Simulation summary

With AM05, we obtain for PbZrO3 in Amm2 a volume of the unit cell of 145.0 Å³ and a number of atoms in the cell of 10.
With DFT-LDA, we obtain for HfAu2Ga in Fm-3m a cell volume V (16 atoms) of 271.3 Å³.
Calculations on CePuPt2As2 in P-3m1 with r²SCAN yield a volume of the conventional unit cell (Z = 1) of 128.8 Å³.
With rVV10, we obtain for Ba2TiRuO6 in P4/mmm a volume of the conventional unit cell of 131.6 Å³ and a number of formula units Z of 1.
With r²SCAN0, we obtain for beta-brass (CuZn) in Pm-3m a volume of the unit cell of 25.20 Å³, a number of formula units Z of 1 and a volume per atom of 12.60 Å³.
Calculations on Y2Ir3PdGa4 in P-4m2 with r²SCAN yield a cell volume (10 atoms) of 179.5 Å³.
With r²SCANh, we obtain for Ga24TiSi5O48 in P2/m a unit cell volume (Z = 1) of 816.7 Å³.
Calculations on Rb3Tl2PaO6 in P-3m1 with r²SCAN yield a cell volume V of 255.6 Å³ and a number of formula units Z of 1.